Calculated properties

Task: estimate the r2SCAN+rVV10 with HSE06 band edges result for the orthorhombic LaYO₃(110)/cubic AlP(110) interface.
Answer: Ev(film) - Ev(substrate) -1.16 eV and Ec(film) - Ec(substrate) 2.93 eV

Q: What does r2SCAN+rVV10 with HSE06 band edges give for the tetragonal CdSiAs₂(101)/tetragonal AgInS₂(101) interface, coincidence cell 2 (remark: this method missed its lab check)?
A: The Ev(film) - Ev(substrate) is 0.37 eV and the Ec(film) - Ec(substrate) is 0.37 eV.

Q: What does r2SCAN+rVV10 with HSE06 band edges give for the cubic BN(100)/monoclinic Li₃TaO₄(001) interface?
A: The Ev(film) - Ev(substrate) is 2.40 eV and the Ec(film) - Ec(substrate) is 2.03 eV.

Task: estimate the r2SCAN+rVV10 with HSE06 band edges result for the cubic SiC₂N₄(110)/monoclinic Y₂SiO₅(20-1) interface.
Answer: Ev(film) - Ev(substrate) 0.14 eV and Ec(film) - Ec(substrate) -0.86 eV

Task: estimate the r2SCAN+rVV10 with HSE06 band edges result for the hexagonal WS₂(0001)/cubic MgAl₂O₄(111) interface.
Answer: Ev(film) - Ev(substrate) 0.30 eV and Ec(film) - Ec(substrate) -5.46 eV

Q: What does r2SCAN+rVV10 with HSE06 band edges give for the orthorhombic RuP₂(010)/cubic ZrO₂(110) interface?
A: The Ev(film) - Ev(substrate) is 2.73 eV and the Ec(film) - Ec(substrate) is -1.22 eV.

Q: What does r2SCAN+rVV10 with HSE06 band edges give for the cubic Rb₂S(111)/trigonal Pr₂O₂Se(0001) interface (remark: 4f levels left out)?
A: The Ev(film) - Ev(substrate) is 0.30 eV and the Ec(film) - Ec(substrate) is 0.26 eV.

Q: What does r2SCAN+rVV10 with HSE06 band edges give for the tetragonal GeO₂(100)/tetragonal Ba₂ZrO₄(001) interface?
A: The Ev(film) - Ev(substrate) is -2.86 eV and the Ec(film) - Ec(substrate) is -3.72 eV.

Task: estimate the r2SCAN+rVV10 with HSE06 band edges result for P63mc InN(0001)A on R-3m Bi2Se3(0001).
Answer: Ev(film) - Ev(substrate) -0.68 eV

Q: What does r2SCAN+rVV10 with HSE06 band edges give for the hexagonal CdSe(10-10)/orthorhombic FeP₂(010) interface?
A: The Ev(film) - Ev(substrate) is -0.29 eV and the Ec(film) - Ec(substrate) is -0.45 eV.

Q: What does HSE give for the tetragonal CdSiAs₂(101)/tetragonal AgGaSe₂(101) interface, coincidence cell 2 (remark: this method missed its lab check)?
A: The Ev(film) - Ev(substrate) is 0.84 eV and the Ec(film) - Ec(substrate) is 0.90 eV.

Task: estimate the r2SCAN+rVV10 with HSE06 band edges result for the monoclinic TiS₃(001)/orthorhombic BaTiO₃(010) interface.
Answer: Ev(film) - Ev(substrate) 1.06 eV and Ec(film) - Ec(substrate) -1.37 eV

Task: estimate the r2SCAN+rVV10 with HSE06 band edges result for the hexagonal KSnAs(10-10)/cubic GaSb(110) interface.
Answer: Ev(film) - Ev(substrate) -0.153 eV and Ec(film) - Ec(substrate) 0.0933 eV

Task: estimate the r2SCAN+rVV10 with HSE06 band edges result for the rhombohedral NaTlO₂(10-11)/orthorhombic SiSe₂(100) interface.
Answer: Ev(film) - Ev(substrate) 0.32 eV and Ec(film) - Ec(substrate) -0.51 eV

Q: What does r2SCAN+rVV10 with HSE06 band edges give for the rhombohedral LaAlO₃(0001)/hexagonal MoS₂(0001) interface?
A: The Ev(film) - Ev(substrate) is -1.59 eV and the Ec(film) - Ec(substrate) is 2.21 eV.

Q: What does r2SCAN+rVV10 with HSE06 band edges give for the cubic Cu₃TaSe₄(110)/tetragonal ScVO₄(101) interface?
A: The Ev(film) - Ev(substrate) is 2.75 eV and the Ec(film) - Ec(substrate) is 1.00 eV.